First-principles data

Formula & Space group & Functional & Result \\
\hline
AgLi$_7$O$_4$ & Cm, monoclinic & DFT (PBEsol) & conventional cell volume (24 atoms) 220.0 Å³ \\
Pd3Sb & I-4 & r2SCAN meta-GGA & conventional cell volume 545.0 Å³; number of atoms in the cell 32; volume per atom 17.03 Å³ \\
TiVC & Pnma, orthorhombic & r2SCAN meta-GGA & conventional cell volume 143.6 Å³; number of atoms in the cell 12; volume per atom 11.97 Å³ \\
HoTe$_3$ & P-3m1, trigonal & r²SCAN+D4 & conventional cell volume 271.3 Å³; number of atoms in the cell 8 \\
Na$_2$MoO$_4$ & Cmcm, orthorhombic & r2SCAN meta-GGA & conventional cell volume 415.8 Å³; number of formula units Z 4; volume per atom 14.85 Å³ \\
MgZnSn2Sb4 & I-4 & DFT (PBEsol) & conventional cell volume (48 atoms) 1566 Å³; volume per atom 32.63 Å³ \\
Ba$_2$SiAl & R3m, rhombohedral & PET-OMAD-S (machine-learned potential) & conventional cell volume (hexagonal axes, Z = 3) 425.7 Å³ \\
ScGaTiO5 & P21/c & r²SCAN+U & conventional cell volume (32 atoms) 352.0 Å³ \\
LaZr$_2$Ir$_2$ & I4/mmm, tetragonal & WC & conventional cell volume (10 atoms) 222.6 Å³ \\
ordered Mg$_{0.5}$Zn$_{0.5}$O & P4/mmm, tetragonal & AM05 & conventional cell volume 38.39 Å³; number of atoms in the cell 4 \\
Tl$_2$O & R-3m, rhombohedral & HSE06 hybrid DFT & conventional cell volume (hexagonal axes, Z = 6) 435.8 Å³ \\
Hg$_4$Ti$_2$Te$_3$S & P-3m1, trigonal & r2SCAN meta-GGA & conventional cell volume (40 atoms) 1134 Å³; volume per atom 28.35 Å³ \\
WCu & Pm-3m, cubic & DFT (PBEsol) & conventional cell volume (Z = 1) 27.03 Å³; volume per atom 13.52 Å³ \\
Ta$_5$NbN$_6$ & P-62m, hexagonal & DFT (PBEsol) & conventional cell volume 134.5 Å³; number of formula units Z 1 \\
NaScTe$_2$ & P6$_3$/mmc, hexagonal & HSE06 hybrid DFT & conventional cell volume (8 atoms) 234.9 Å³ \\
CaFeRuGe$_2$ & I-4m2, tetragonal & DFT (PBEsol) & conventional cell volume 169.0 Å³; number of formula units Z 2 \\